First-principles data

LaNiPt4 (P6/mmm)
functional: DFT-r2SCAN
relative change in magnetic moment per unit volumetric strain, (dM/M)/(dV/V): 9.01
incompressibility K: 184 GPa

V2FeRuSb2 (Pm)
functional: DFT-r2SCAN
relative change in magnetic moment per unit volumetric strain, (dM/M)/(dV/V): 8.38
incompressibility K: 116 GPa

Pt₃Ag₂O₈ (C2/m)
functional: DFT-r2SCAN
relative change in magnetic moment per unit volumetric strain, (dM/M)/(dV/V): 0.24
incompressibility K: 101 GPa

MnSmB₄ (Pbam)
functional: DFT-r2SCAN
remark: 4f moments left out
relative change in magnetic moment per unit volumetric strain, (dM/M)/(dV/V): 2.33
incompressibility K: 175 GPa

VNi2Zn (Fm-3m)
functional: DFT-r2SCAN
relative change in magnetic moment per unit volumetric strain, (dM/M)/(dV/V): 2.40
incompressibility K: 192 GPa

RuCuSrO₅ (C2/c)
functional: DFT-r2SCAN
relative change in magnetic moment per unit volumetric strain, (dM/M)/(dV/V): 0.83
incompressibility K: 89.7 GPa

FeTa3(PO4)6 (R3)
functional: r2SCAN+U
relative change in magnetic moment per unit volumetric strain, (dM/M)/(dV/V): 0.01
incompressibility K: 68.0 GPa

Fe2NiPt3 (Cmmm)
functional: DFT-r2SCAN
relative change in magnetic moment per unit volumetric strain, (dM/M)/(dV/V): 0.56
incompressibility K: 220 GPa

CoSmAsO (P4/nmm)
functional: DFT-r2SCAN
remark: 4f moments left out
relative change in magnetic moment per unit volumetric strain, (dM/M)/(dV/V): 0.46
incompressibility K: 104 GPa

Y4PdIn (F-43m)
functional: DFT-r2SCAN
relative change in magnetic moment per unit volumetric strain, (dM/M)/(dV/V): 4.92
incompressibility K: 61.0 GPa

Sc6PtAs2 (P-62m)
functional: DFT-r2SCAN
relative change in magnetic moment per unit volumetric strain, (dM/M)/(dV/V): 0.28
incompressibility K: 90.5 GPa

Ag2AuF6 (C2/c)
functional: DFT-r2SCAN
relative change in magnetic moment per unit volumetric strain, (dM/M)/(dV/V): 0.03

ZrHfSc₄ (C2/c)
functional: DFT-r2SCAN
relative change in magnetic moment per unit volumetric strain, (dM/M)/(dV/V): 0.15
incompressibility K: 67.1 GPa

TiMg₁₄Ca (P6̄m2)
functional: DFT-r2SCAN
relative change in magnetic moment per unit volumetric strain, (dM/M)/(dV/V): 0.62
incompressibility K: 38.6 GPa

GaFe₂Ca (Pmma)
functional: DFT-r2SCAN
relative change in magnetic moment per unit volumetric strain, (dM/M)/(dV/V): 0.68
incompressibility K: 55.7 GPa

Mn₂TiZr (P4/mmm)
functional: DFT-r2SCAN
relative change in magnetic moment per unit volumetric strain, (dM/M)/(dV/V): 1.03
incompressibility K: 74.8 GPa